When cubic AlMn$_{3}$Ni$_{4}$ in Im-3m is calculated with DFT (PBEsol), the total magnetic moment is 12.76 μB per formula unit.
When trigonal GeInSb in P-3m1 is calculated with r²SCAN+rVV10, the total magnetic moment is 0.00 μB per formula unit.
We ran DFT (r2SCAN) on vanadium aluminum carbide MAX phase and found that its total magnetic moment is 0.00 μB per formula unit.
When BiSc4O5 in I-4m2 is calculated with DFT (r2SCAN), the total magnetic moment is 0.00 μB per formula unit.